Calculated properties

Na2PtH4 [I4/mmm], carriers: electrons; full matrix elements in PBEsol, on HSE06's bands; electron mobility from full matrix elements: 36 cm²/(V s)